Calculated properties

Task: estimate the r2SCAN result for a statistically disordered mixed crystal of La$_{1.75}$Gd$_{0.25}$Sn$_{2}$O$_{7}$ (Fd$\bar{3}$m).
Answer: atomic volume 13.9 Å³ per atom

Task: estimate the PET-OMat-S (machine-learned potential) result for RhPt2Zn (Cmmm) (-1.5% biaxial strain in the (001) plane).
Answer: atomic volume 14.5 Å³ per atom

Task: estimate the r2SCAN result for SrMg$_{2}$Ag$_{4}$ (I4/mmm).
Answer: atomic volume 21.3 Å³ per atom

Q: What does r2SCAN give for Ni$_{2}$PtGe (Cmcm)?
A: The atomic volume is 12.9 Å³ per atom.